DFT results

YZrTe4 (P2/m)
functional: r²SCAN+rVV10
mean interband ε2 from 800 to 2500 nm: 8.0

Cr-Fe-Rh compound CrFe₂Rh (I4/mmm, tetragonal)
functional: vdW-DF
remark: doubtful
net moment: 0.64 μB/atom

R-3m CaGa2As2(11-20) on P-4m2 AlInAs2(100) [zincblende (110)]
functional: r²SCAN+rVV10
work of separation: 0.98 J/m²
shortest distance across: 2.44 Å
interface dipole: -0.76 eV

silver chromium tantalum sulfide (Ag₂Cr₃TaS₈) (Pmna, orthorhombic)
functional: r2SCAN
electron density of states mass: 0.70 m_e
effective density of conduction states at 300 K: 1.5e+19 per cm³
distance to the next conduction band of its spin: 0.04 eV
hole mass: 0.65 m_e
hole density of states mass: 0.90 m_e
effective density of valence states at 300 K: 2.2e+19 per cm³

magnesium aluminum titanium oxide (MgAl₂TiO₆) (R3, rhombohedral), F at the O position, site 9b at 0.06 0.7 0.28
functional: r²SCAN with HSE06 band edges
remark: further charges may be stable
transition level above valence band (+1/0): 3.85 eV
transition level below conduction band (+1/0): 1.40 eV

SrLaCuSe₂S (Cmcm, orthorhombic)
functional: HSE06
computed least direct gap: 2.36 eV
computed band gap with spin-orbit coupling: 1.95 eV

karrooite (MgTi2O5) (Cmcm), Mg vacancy
functional: r²SCAN with HSE06 band edges
transition level above valence band (+3/+2): 0.97 eV
transition level below conduction band (+3/+2): 3.52 eV
transition level above valence band (+2/+1): 1.19 eV
transition level below conduction band (+2/+1): 3.29 eV

C₁₁H₁₃F₃O₇ (P2₁, monoclinic)
functional: r²SCAN+rVV10
distance to the next valence band: 0.00 eV

Ba4AlSb4 (P42/nmc)
functional: r²SCAN+rVV10
energy of formation: -1.10 eV/atom

magnesium cadmium oxide (MgCdO₂) (R3̄m, rhombohedral), In at the Cd position
functional: r²SCAN with HSE06 band edges
transition level above valence band (+1/0): 2.92 eV
transition level below conduction band (+1/0): 0.02 eV

Li₄Ga₃Si₃O₁₂Br sodalite, at 600 K
functional: r2SCAN
median free path (heat carriers): 40 nm
median speed (heat carriers): 2.9 km/s
median lifetime (heat carriers): 12 ps

cesium tin oxide (Cs₂Sn₂O₃) (Pnma, orthorhombic)
functional: r²SCAN+rVV10
mean phonon frequency (Cs): 63 cm-1
mean phonon frequency (Sn): 144 cm-1
mean phonon frequency (O): 366 cm-1

BaSrZnN2 (I4mm)
functional: HSE06
electronic permittivity: 5.46
refractive index: 2.34
birefringence: 0.415
reflectance below the gap: 0.160
electronic polarisability: 14.9 Å³ per formula unit

NbV₃C₂P₂ (P3m1, trigonal)
functional: r2SCAN
mean Bader basin volume (Nb): 11.7 Å³
mean Bader basin volume (V): 8.4 Å³
mean Bader basin volume (C): 11.2 Å³
mean Bader basin volume (P): 17.2 Å³

AlBAs2 (R3m), -1% uniaxial strain along [1-100]
functional: r2SCAN
remark: without LO-TO splitting
top optical phonon: 639 cm-1

potassium lanthanum samarium sulfide (K₂LaSmS₄) (P2/m, monoclinic)
functional: r²SCAN+rVV10
remark: 4f levels left out
energy above hull: 4 meV/atom
density: 3.72 g/cm³

technetium aluminum germanide (TcAlGe) (I4mm, tetragonal)
functional: r2SCAN
hole mass (in the ab plane): 0.37 m_e

Hf4Ta3Mo4Os (R3m)
functional: r2SCAN
volume: 18.4 Å³/atom

Zr3TiV2Ge4 (Amm2)
functional: HSE06
computed band gap: 0.00 eV

hafnium zirconium silicide (HfZrSi) (P6̄2m, hexagonal)
functional: r2SCAN
mean Bader basin volume (Hf): 17.1 Å³
mean Bader basin volume (Zr): 16.6 Å³
mean Bader basin volume (Si): 24.2 Å³

RbBeVO4 (Pna21)
functional: r2SCAN
mean Bader charge (Rb): 0.89 e
mean Bader charge (Be): 1.77 e
mean Bader charge (V): 2.28 e
mean Bader charge (O): -1.23 e

Y₆InAs₂Te₃ (C2/m, monoclinic)
functional: r²SCAN+rVV10
states at Fermi level with spin-orbit coupling: 0.31 per eV per atom

Nb-V-Fe compound NbVFe₂ (P4/mmm, tetragonal)
functional: r2SCAN
width of hyperbolic range: 0.00 eV
mean interband ε2 from 800 to 2500 nm: 46

calcium oxide
functional: the RPA on formation and cohesion (on r²SCAN's orbitals)
cohesive energy by the RPA: 5.24 eV per atom
formation energy by the RPA: -3.23 eV per atom
observed: cohesive energy = 1062 kJ/mol, or 5.503 eV per atom (heats of formation), formation enthalpy = -152 kcal/mol, or -3.3 eV/atom

YB₆(110) (Pm3̄m) grown on LaMg(110) (Pm3̄m), lattice match 3
functional: r²SCAN+rVV10
work of separation: 3.83 J/m²
shortest distance across: 2.30 Å
contact potential: 2.13 eV

CuGaOS (P2₁/c, monoclinic)
functional: r²SCAN + spin-orbit coupling
valence spin splitting: 0.00 meV
valence spin splitting coefficient α: 0.00 eV Å
conduction spin splitting: 0.00 meV
conduction spin splitting coefficient α: 0.00 eV Å

La3Au (Pnma)
functional: r2SCAN
states at Fermi level with spin-orbit coupling: 0.90 per eV per atom

magnesium vanadium chloride (MgV₂Cl₆) (C2/m, monoclinic)
functional: r²SCAN+U+rVV10
nearest neighbours (Mg–Cl): 2.49 Å
nearest neighbours (V–Cl): 2.49 Å

platinum vanadium oxide (PtVO₄) (I4₁md, tetragonal)
functional: r2SCAN
remark: without LO-TO splitting
top optical phonon: 766 cm-1

ZnGa₂TeSe₃ (P1, triclinic), electrons in the conduction band
functional: r²SCAN + spin-orbit coupling
highest power factor over relaxation time (300 K): 4.8 ×10¹⁰ W/(m K² s)
highest power factor over relaxation time (600 K): 19 ×10¹⁰ W/(m K² s)
highest power factor over relaxation time (900 K): 39 ×10¹⁰ W/(m K² s)

Li₂HfTeO₆ (R3, rhombohedral)
functional: r²SCAN+rVV10
energy of formation: -2.30 eV/atom

GaSb (P42/mnm)
functional: vdW-DF-C09
volume: 31.0 Å³/atom